Computed values

CdS (space group P63mc), (10-10) surface, ending in CdS over Cd2S2; r2SCAN+rVV10; surface energy 0.65 J/m²
AsCa4CuS3 (space group #194), (10-16) facet; DFT (r2SCAN); surface energy 0.99 J/m²
lithium oxalate (Li2C2O4) (space group #14), (21-1) facet; DFT (r2SCAN); surface energy 0.31 J/m²
MgSi4C4O (space group P3m1), (0001) surface; r2SCAN+rVV10 (remark: may be polar); surface energy 2.70 J/m²
AlHf4N3 (space group #194), (10-10) facet; r2SCAN+rVV10; surface energy 2.20 J/m²
AgCu2Ni (space group #160), (11-20) facet, 3.9 Å slab; HISS (remark: doubtful: it includes the strain energy of another functional's geometry); surface energy 1.04 J/m²
CuGaGeP4Si (space group #82), (101) facet; DFT (r2SCAN) (remark: may be polar); surface energy 1.08 J/m²
CHfNbS (space group #187), (11-20) facet, 6.6 Å slab; PET-OMat-S (machine-learned potential); surface energy 2.01 J/m²
Ac2CoN2 (space group #139), (001) facet; DFT (PBEsol); surface energy 1.22 J/m²
CaAg10Zn2 (space group Fmmm), (010) surface; DFT (r2SCAN); surface energy 0.97 J/m²
MnNb8 (space group #139), (100) facet; DFT (r2SCAN); surface energy 2.53 J/m²
ε-dititanium nitride (space group #136), (110) facet; DFT (r2SCAN); surface energy 2.52 J/m²
Bi2PSn4 (space group #166), (10-11) facet, 7.4 Å slab; hybrid DFT (HSE06) (remark: doubtful: it includes the strain energy of another functional's geometry); surface energy 0.31 J/m²
Au2IrMg8 (space group #12), (100) facet, MgAu termination above Mg; DFT (r2SCAN); surface energy 1.01 J/m²
BeMgTe3Zn (space group #156), (11-20) facet, 10.6 Å slab; DFT-LDA (remark: doubtful: it includes the strain energy of another functional's geometry); surface energy 0.39 J/m²
FrO3Pa (space group #221), (110) facet; r2SCAN+rVV10; surface energy 0.94 J/m²